{"compound": "YRh4Ga6", "space_group": "P-6m2", "method": "r²SCAN", "ρλ figure of merit along the worst transport axis [×10⁻¹⁶ Ω m²]": 29.6}
{"compound": "AgBi", "space_group": "P21/m", "method": "r2SCAN+rVV10", "ρλ figure of merit along the worst transport axis [×10⁻¹⁶ Ω m²]": 10.9}